Q: What does rVV10 give for wurtzite CdSe in P63mc?
A: The unit cell volume is 120.1 Å³, the number of atoms in the cell is 4 and the volume per atom is 30.02 Å³.

Task: estimate the Hartree-Fock result for rhombohedral Ga2In2PAs3 in R3m.
Answer: volume of the unit cell (hexagonal axes) 622.7 Å³, number of formula units Z 3 and volume per atom 25.95 Å³

Task: estimate the r²SCAN result for stannite CdCu2SiTe4.
Answer: volume of the unit cell 446.9 Å³, number of atoms in the cell 16 and volume per atom 27.93 Å³

Q: What does GGA-PBE give for cubic InPd in Pm-3m?
A: The volume of the conventional unit cell (2 atoms) is 36.12 Å³.

Task: estimate the GGA-PBEsol result for orthorhombic CrMgPCl in Pmm2.
Answer: unit cell volume (4 atoms) 88.34 Å³ and volume per atom 22.09 Å³

Task: estimate the GGA-PBEsol result for rhombohedral InSc3Cd2O8 in R-3m.
Answer: unit-cell volume (hexagonal axes, 42 atoms) 550.3 Å³ and volume per atom 13.10 Å³

Q: What does PET-OMAD-S (machine-learned potential) give for orthorhombic InAl3P2As2 in Pmm2?
A: The unit-cell volume (8 atoms) is 182.5 Å³.

Task: estimate the GFN1-xTB (tight binding) result for tetragonal Si2GeSn in P-4m2.
Answer: conventional cell volume 99.79 Å³ and number of formula units Z 1

Q: What does r2SCAN+rVV10 give for monoclinic GaSi3Sb in Cc?
A: The unit cell volume (20 atoms) is 463.0 Å³.

Q: What does WC give for tetragonal Zn3Au2Ni in P4/mmm?
A: The unit cell volume is 84.46 Å³, the number of formula units Z is 1 and the volume per atom is 14.08 Å³.

Task: estimate the HSE result for eitelite Na2MgC2O6.
Answer: unit cell volume (hexagonal axes) 347.5 Å³ and number of atoms in the cell 33

Task: estimate the r2SCAN+rVV10 result for tetragonal SnHgTl2Te4 in I-42m.
Answer: volume of the unit cell (Z = 2) 520.8 Å³

Q: What does MACE-MPA-0 (machine-learned potential) give for tetragonal OsBeGe in I4mm?
A: The unit cell volume is 73.35 Å³ and the number of atoms in the cell is 6.

Q: What does GGA-PBEsol give for rhombohedral CdK4As2 in R-3m?
A: The volume of the unit cell (hexagonal axes, 21 atoms) is 787.8 Å³ and the volume per atom is 37.52 Å³.

Q: What does r²SCAN give for orthorhombic NiLaN3 in Cmmm?
A: The volume of the unit cell (20 atoms) is 261.6 Å³.

Task: estimate the MACE-MPA-0 (machine-learned potential) result for orthorhombic Ti2LaKO6 in Pmm2.
Answer: cell volume V 122.8 Å³ and number of atoms in the cell 10